DFT results

CoMn2V3O8 (R-3m) / DFT (r2SCAN) / volume of the unit cell (hexagonal axes): 451.9 Å³ / number of atoms in the cell: 42 / volume per atom: 10.76 Å³
monoclinic Y2In4O9 (#8) / PET-MAD-S 1.6 (machine-learned potential) / unit-cell volume: 383.1 Å³ / number of atoms in the cell: 30
PbBi3O4Te2 (Amm2) / DFT (r2SCAN) / volume of the unit cell (20 atoms): 432.0 Å³
IrCo3Ni (Cm) / hybrid DFT (HSE06) / conventional cell volume: 126.2 Å³ / number of atoms in the cell: 10 / volume per atom: 12.62 Å³
trigonal LaMgNi2Ga2 (#164) / HSEsol / unit cell volume (Z = 1): 105.6 Å³ / volume per atom: 17.59 Å³
In (Im-3m) / DFT-PBE / unit cell volume: 55.99 Å³ / number of atoms in the cell: 2
Mn2V3O8 (P63mc) / r2SCAN+U / unit-cell volume: 287.0 Å³ / number of formula units Z: 2
Hf2NbTe2 (I4/mmm) / r2SCAN+D3(BJ) / conventional cell volume (10 atoms): 238.5 Å³